Calculated properties

CsTl2AcCl6 (R3) by r2SCAN+rVV10 => volume per atom 36.5 Å³/atom
α-quartz SiO2, substitutional hafnium on the silicon site paired with sodium in an interstitial position by r²SCAN (remark: the host may rearrange around Hf_Si–Na_i(-1)) => charge-state transition level (+/-) referenced to the VBM 5.45 eV
Ca5Te4S (Immm) by r2SCAN+rVV10 => NN Ca–S separation 2.93 Å, NN Ca–Te separation 3.09 Å
SrLaI5 (P2_1/m) by r2SCAN+rVV10 => mean net atomic charge of Sr from Bader analysis 1.55 e, mean net atomic charge of La from Bader analysis 1.86 e, mean net atomic charge of I from Bader analysis -0.68 e
Ag2MnCl4 (I-42m) by r2SCAN+U+rVV10 => CBM effective mass 0.41 m₀
Pd5InSb (P4/mmm) by HSE06 => calculated SOC-corrected band gap 0.00 eV
Y2Au3GaAl4 (P-4m2) by PBEsol + SOC => ωp 4.7 eV, root-mean-square Fermi velocity 0.66 ×10⁶ m/s, N_↑(EF) + N_↓(EF) 0.37 per eV per atom, electron–phonon coupling constant λ 0.42, transport electron-phonon coupling constant 0.42, median phonon energy weighted by α_tr²F(ω)/ω 11 meV
Ra3BaO4 (Cmmm), cell parameters taken from Ra3SrO4 by r2SCAN+D4 => lowest zone-center optical phonon frequency (negative if imaginary) 39.74 cm^-1, average ε∞ 3.963, n∞ (orientational average) 1.991
Cu2ZrP2 (P-3m1), [0001] axis strained uniaxially by +3% by HSE06 => electronic DOS in a window of about ±0.2 eV centered on the Fermi energy 0.099 states/eV per atom, strain-induced change in total energy 8.162 meV/atom, uniaxial stress σ (positive in tension) 5.550 GPa
Ti2Pd3In2 (R-3m) by r²SCAN => real relative permittivity (n² − k²) at 633 nm 0.84, imaginary part of the relative permittivity at 633 nm 22
NaFeGe2O6 pyroxene by r2SCAN+U => one-dimensional rms displacement of Na atoms at 298 K 0.120 Å, one-dimensional rms displacement of Fe atoms at 298 K 0.071 Å, one-dimensional rms displacement of Ge atoms at 298 K 0.069 Å, one-dimensional rms displacement of O atoms at 298 K 0.094 Å
SrMgAg5 (I-4m2) by r²SCAN => formation energy per atom -0.20 eV atom⁻¹
B2 LuHg by r²SCAN => Lu 5d electron count per atom (filled states) 2.5, Lu 5d-band center vs. EF (occupied states) -2.56 eV, Lu 4f electron count per atom (filled states) 14, Lu 4f-band center vs. EF (occupied states) -5.79 eV, Hg 5d electron count per atom (filled states) 9.8, Hg 5d-band center vs. EF (occupied states) -7.99 eV
ZrPd3Zn2 (P-3m1) by r²SCAN => interband part of Im ε(ω) at a photon energy of 0.5 eV 87, interband part of Im ε(ω) at a photon energy of 0.75 eV 56, interband part of Im ε(ω) at a photon energy of 1 eV 29, interband part of Im ε(ω) at a photon energy of 1.25 eV 18, interband part of Im ε(ω) at a photon energy of 1.5 eV 15, interband part of Im ε(ω) at a photon energy of 2 eV 10
Ba5Ag3 (I4/mcm) by r²SCAN => net magnetic moment μ 0.04 Bohr magnetons per atom
Sr3Al2Si2 (Immm), (013) surface, ending in Sr over Al by r²SCAN => E_surf 0.87 J/m^2
AgZnPO4 (P2_1/c), neutral missing silver atom, Ag-rich by r²SCAN => defect formation energy 1.24 eV
L12 MnNi3(111) slab (Pm-3m), terminated by MnNi3 over MnNi3 by r²SCAN => E_surf 2.19 J/m^2
tetragonal HfO2, substitutional vanadium on the hafnium site, with 25% vanadium by PBEsol+U => net magnetic moment of the simulation cell (spin only) 1 Bohr magnetons, largest local spin magnetic moment μ_spin 0.777 Bohr magnetons
Nb2CrB2(110) slab (P4/mbm), terminated by B over Nb2B2 by r²SCAN => work function φ 4.94 eV
Mg2NbN3 (C2/c) by r²SCAN => frequency of the highest phonon mode 845 cm^-1, maximum longitudinal phonon frequency at the Gamma point 845 cm^-1, average phonon wavenumber 411 cm^-1, Debye temperature from the first moment of the phonon density of states 789 K, widest phononic band gap 0 cm^-1, energy of zero-point lattice vibrations 76.5 meV/atom
GdZnAl (P6_3/mmc) by Meep, on r2SCAN => extinction ratio of the wire grid at 365 nm 27.4 dB, 365 nm transmittance as a wire-grid polarizer 65 %
Ca2CeO4 (Pbam) by r²SCAN => me* along c 9.8 m₀
Pb2Si3O8 (C2/m) by HSE06+BSE => binding energy Eb of the lowest-energy direct exciton 0.675 eV, spectral position of the lowest-energy bright exciton 4.143 eV, refractive index at λ = 589 nm from the Bethe–Salpeter equation 2.046
calcium ferrite-type CaAl2O4 (Pnma), electrons by HSE06 + SOC => peak thermoelectric power factor per relaxation time at 300 K 5.0 ×10¹⁰ W/(m K² s), peak thermoelectric power factor per relaxation time at 600 K 14 ×10¹⁰ W/(m K² s), peak thermoelectric power factor per relaxation time at 900 K 25 ×10¹⁰ W/(m K² s)
YBiFe2O6 (R3), evaluated at temperature T = 300 K by r2SCAN+U => phononic part of the thermal conductivity 3.8 W/(m K), κ_lat without phonon-isotope scattering 3.8 W/(m K), κ_lat (grain size 100 nm) 2.5 W/(m K), thermal diffusivity due to phonons 1.4 mm²/s, ρc_v 2.80 MJ/(m³ K), heat-capacity-weighted relative anharmonic linewidth (% of phonon frequency) 3.8
CeReH9 (P6_3/mmc) by r²SCAN => total DOS at the Fermi energy calculated with SOC 0.23 per eV per atom
Zn4TeSe3 (R3m), evaluated at temperature T = 300 K by r2SCAN+rVV10 => cubic anharmonicity of the forces at classical thermal amplitudes as a percentage of the harmonic term 22, percent 4-phonon contribution to τ⁻¹ of heat-carrying phonons 18, wave-like tunneling share of κL in percent 2
CsF (110) [Fm-3m]/Al2O3 (0001) [R-3c] heterojunction by r2SCAN+rVV10 with HSE06 band edges => hole barrier from CsF into Al2O3 -0.925 eV, electron barrier from Al2O3 into CsF -1.78 eV
Y2NiAl3 (P6_3/mmc) by r²SCAN => formation energy per atom -0.56 eV atom⁻¹
ScZr5N6 (C2/m) by r²SCAN (remark: metallic, and in good metals electrons carry most of the heat) => κel at 300 K from the Wiedemann–Franz relation 40 W/(m K), K/μ 1.57, longitudinal acoustic velocity 8.34 km/s, shear wave velocity 4.89 km/s, average acoustic velocity 5.43 km/s, Debye temp. 707 K, κ_min 1.9 W/(m K)
Rb4CaF6 (R-3c) by r²SCAN => CBM effective mass 0.55 m₀